First-principles data

## Ag₂Au₂Al (space group #12)
optPBE-vdW results
remark: doubtful: it relaxed to a cell whose proportions differ from the given one's by over 8%
volume: 18 Å³/atom

## Mo₂GaC (space group #160), (112̄0) slab, t_film = 6.0 Å
PBEsol results
work function: 4.0 eV

## La₃V₂N₆ (space group #139)
r2SCAN results
superconducting gap: 0.34 meV
gap spread: 62 %
London penetration depth: 93 nm
coherence length: 140 nm
Sommerfeld coefficient with phonon enhancement: 13 mJ/(K² mol of formula units)
states of both spins at Fermi level: 0.32 per eV per atom

## Ca₅Pt₂ (space group #15)
r2SCAN results
mean on site force constant (Ca): 59 N/m
mean on site force constant (Pt): 63 N/m

## BaP₂ (space group #14), hole carriers
r2SCAN with spin–orbit coupling results
remark: The undoped crystal's own electrons and holes change the coefficient by 10 μV/K or more up to 10¹⁸ per cm³ at 600 K and up to 10¹⁹ at 900 K, and the second set's often at heavier doping and lower temperature too. Those values hang on the gap, and on giving electrons and holes the same relaxation time. r2SCAN usually makes a gap too narrow. HSE06 gives these bands a gap of 1.12 eV
highest power factor over relaxation time (300 K): 13 ×10¹⁰ W/(m K² s)
highest power factor over relaxation time (600 K): 34 ×10¹⁰ W/(m K² s)
highest power factor over relaxation time (900 K): 49 ×10¹⁰ W/(m K² s)

## PrBr₃ (space group #176), hole carriers
r2SCAN with spin–orbit coupling results
highest power factor over relaxation time (300 K): 9.2 ×10¹⁰ W/(m K² s)
highest power factor over relaxation time (600 K): 19 ×10¹⁰ W/(m K² s)
highest power factor over relaxation time (900 K): 24 ×10¹⁰ W/(m K² s)

## GdLuV₂O₈ (space group #119)
r2SCAN shifted to the HSE06 gap results
refractive index at 589 nm (across c): 2.06
refractive index at 589 nm (along c): 2.23

## Na₅NpO₄ (space group #12)
r2SCAN+U results
mean Bader basin volume (Na): 12.5 Å³
mean Bader basin volume (Np): 17.0 Å³
mean Bader basin volume (O): 19.4 Å³

## perovskite DyFeO₃, at a temperature of 600 K
r2SCAN+U results
frequency below which heat is carried in 100 nm grains (50%): 68 cm-1
frequency below which heat is carried in 100 nm grains (90%): 335 cm-1

## NbFeP (space group #62), free carriers (electrons)
r2SCAN with spin–orbit coupling results
remark: The undoped crystal's own electrons and holes change the coefficient by 10 μV/K or more up to 10²¹ per cm³ at 300 K, up to 10²¹ at 600 K and up to 10²¹ at 900 K, and the second set's often at heavier doping and lower temperature too. Those values, of which some even have their sign reversed, hang on the overlap, and on giving electrons and holes the same relaxation time. r2SCAN can close a real gap
Seebeck coefficient at 300 K (doping 1e+18 per cm³): -4 μV/K
Seebeck coefficient at 300 K (doping 1e+19 per cm³): -4 μV/K
Seebeck coefficient at 300 K (doping 1e+20 per cm³): -4 μV/K
Seebeck coefficient at 300 K (doping 1e+21 per cm³): -2 μV/K

## PrAs (space group #123)
r2SCAN+rVV10 results
wavelength (dip in reflectance): 460 nm
reflectance (dip in reflectance): 45 %

## BaAu₄In (space group #12)
r2SCAN results
unscreened plasma energy of free electrons: 3.79 eV
least unscreened plasma energy over polarisations: 3.28 eV
plasmonic quality −ε1/ε2 at 633 nm: 0.77
sunlight absorbed by an opaque piece: 34 %
daylight through a 10 nm film: 32 %
width of hyperbolic range: 0.00 eV

## Sn7GeAs8Se8 (space group P2), at 4 GPa
PET-OMat-S+D3(BJ) (machine-learned potential) results
lowest optical phonon at the zone centre (negative if imaginary): 20.36 cm⁻¹

## BaB4S7 (space group Pmn21)
r2SCAN results
powder d: 8.37 pm/V
largest d with pump and harmonic polarised alike: 17.6 pm/V
Miller ratio: 0.070 pm/V

## Ca₂NiPt₄Ge₃ (space group #115)
r2SCAN results
quadrupole coupling size (Ni): 14.1 MHz
highest NQR line (Ni): 7.07 MHz

## Zr₂Pt₂InSb (space group #122), at a temperature of 300 K
r2SCAN results
lattice thermal conductivity: 13 W/(m K)
isotopically pure lattice thermal conductivity: 13 W/(m K)
lattice thermal conductivity in 100 nm grains: 7.1 W/(m K)
lattice thermal diffusivity: 7.1 mm²/s
isochoric heat capacity: 1.83 MJ/(m³ K)
heat capacity weighted anharmonic linewidth percent of frequency: 0.40

## Ru₇B₃ (space group #186), B 1s photoelectron line, reference: ZrB2, in space group 191
r2SCAN results
binding energy from the Fermi level: 187.96 eV
binding energy shift: 0.06 eV
initial state part of the shift: 0.32 eV
screening part of the shift: -0.26 eV

## Hf₂Ni₃PdAl₂ (space group #115)
r2SCAN results
resistivity times mean free path along worst axis: 10.7 ×10⁻¹⁶ Ω m²

## interface of K₀.₅Na₀.₅TaO₃ with KTaO₃, pseudomorphic on SrTiO₃(001)
a dielectric-dependent hybrid with spin–orbit coupling results
hole barrier from the first layer into the second: 0.018 eV
calculated first layer's gap: 4.009 eV
calculated second layer's gap: 3.854 eV

## SrSi₆N₈ (space group #44)
r2SCAN results
rms displacement along one axis at 0 K (Sr): 0.048 Å
rms displacement along one axis at 0 K (Si): 0.039 Å
rms displacement along one axis at 0 K (N): 0.051 Å

## C₂₂H₂₀Mn₂N₄O₁₂P₂ (space group #2)
r2SCAN+rVV10 results
field gradient Vzz (Mn): -0.47 ×10²¹ V/m²
field gradient's asymmetry (Mn): 0.77
quadrupole coupling size (Mn): 3.79 MHz
highest NQR line (Mn): 1.04 MHz
field gradient Vzz (P): -3.45 ×10²¹ V/m²
field gradient's asymmetry (P): 0.71

## Ca₅LaZn₆ (space group #65)
r2SCAN results
mean Bader charge (Ca): 1.29 e
mean Bader charge (La): 1.12 e
mean Bader charge (Zn): -1.26 e

## Au₂Al (space group #58)
r2SCAN results
plasma frequency: 6.23 eV
rms Fermi velocity: 10.3 ×10⁵ m/s
resistivity times mean free path: 13.7 ×10⁻¹⁶ Ω m²
lowest plasma frequency: 5.02 eV
highest plasma frequency: 6.81 eV
resistivity times mean free path along best axis: 11.7 ×10⁻¹⁶ Ω m²

## Nb2WTiC4 (space group P3m1)
r2SCAN+SOC results
density of states within about 0.2 eV of the Fermi level: 0.512 states/eV per atom

## KNaSe₃ (space group #36)
r2SCAN results
remark: the crystal is unstable
energy to give off solid Se: -0.12 eV per Se atom

## Sr₂ErRuO₆ (space group #14), (001) slab
r2SCAN results
remark: may be polar
surface energy: 1.2 J/m2

## C₁₇H₁₇N₃O₂ (space group #7)
r2SCAN+rVV10 results
energy above hull: 187 meV/atom
cohesive energy: 5.02 eV/atom
density: 1.40 g/cm³

## cubic ZnS (110)/rhombohedral LaAlO₃ (101̄4) junction
r2SCAN+rVV10 with HSE06 band edges results
valence offset (film less substrate): 1.94 eV
conduction offset (film less substrate): 0.103 eV

## In4AlP5 (space group R3m)
GFN1-xTB (tight binding) results
lowest optical phonon at the zone centre (negative if imaginary): 34.85 cm⁻¹

## NaSb5O8 (space group P-1), 121Sb Mössbauer spectrum
r2SCAN results
mean isomer shift against InSb: -2.76 mm/s

## Sr₃TiNb₄O₁₅ (space group #7)
HSE06 results
calculated band gap: 3.6 eV

## TlAlPAs (space group #160)
r2SCAN results
bulk modulus: 65 GPa